| compound | space group | method | result |
|---|---|---|---|
| aluminum oxide | R-3 | LAK | conventional cell volume (hexagonal axes) 269.8 Å³; number of formula units Z 6 |
| Ga3MgCa | I-4m2 | AM05 | conventional cell volume 203.9 Å³; number of atoms in the cell 10 |
| magnesium orthovanadate | Cmce | HSE | conventional cell volume 572.0 Å³; number of formula units Z 4 |
| Al3InP2As2 | Amm2 | r²SCAN0 | conventional cell volume 360.7 Å³; number of atoms in the cell 16 |
| SnAlNb4 | I422 | LDA | conventional cell volume 212.2 Å³; number of formula units Z 2 |
| V4WMo3 | Pmmm | r²SCAN | conventional cell volume 114.6 Å³; number of formula units Z 1 |
| GaCu2Sr | C2/m | mBEEF | conventional cell volume (Z = 2) 168.1 Å³ |
| IrBa3N3 | P63/m | r²SCAN | conventional cell volume (Z = 2) 319.3 Å³ |